We ran rev-vdW-DF2 on SbN9 (No. 148) (external pressure of 2 GPa) and found that its energy at which optical absorption first reaches 10 per micrometre is 3.211 eV, its reflectivity R(λ = 589 nm) is 20.89 %, its refractive index n (λ = 589 nm) is 2.684, its imaginary part of the refractive index at 589 nm is 0.000, its refractive index n (λ = 193 nm) is 1.089 and its imaginary part of the refractive index at 193 nm is 2.077.

When Ac2HfN2S2 (No. 139) is calculated with revPBE0, the energy at which optical absorption first reaches 10 per micrometre is 4.087 eV, the reflectivity R(λ = 589 nm) is 19.48 %, the refractive index n (λ = 589 nm) is 2.580, the imaginary part of the refractive index at 589 nm is 0.000, the refractive index n (λ = 193 nm) is 2.985 and the imaginary part of the refractive index at 193 nm is 1.131.

We ran HSE06 on Bi2O2S (No. 58) and found that its energy at which optical absorption first reaches 10 per micrometre is 2.680 eV, its reflectivity R(λ = 589 nm) is 31.73 %, its refractive index n (λ = 589 nm) is 3.580, its imaginary part of the refractive index at 589 nm is 0.002, its refractive index n (λ = 193 nm) is 1.754 and its imaginary part of the refractive index at 193 nm is 2.619.

We ran r2SCAN0 on Ag6Si2O7 (No. 13) (+1.5% uniaxial deformation along [010]) and found that its energy at which optical absorption first reaches 10 per micrometre is 3.701 eV, its reflectivity R(λ = 589 nm) is 12.60 %, its refractive index n (λ = 589 nm) is 2.100, its imaginary part of the refractive index at 589 nm is 0.000, its refractive index n (λ = 193 nm) is 2.110 and its imaginary part of the refractive index at 193 nm is 0.695.

When HfOI2 (R3m) (at 1.5 GPa) is calculated with HSE06+D3, the energy at which optical absorption first reaches 10 per micrometre is 3.500 eV, the reflectivity R(λ = 589 nm) is 23.04 %, the refractive index n (λ = 589 nm) is 2.837, the imaginary part of the refractive index at 589 nm is 0.151, the refractive index n (λ = 193 nm) is 2.206 and the imaginary part of the refractive index at 193 nm is 1.485.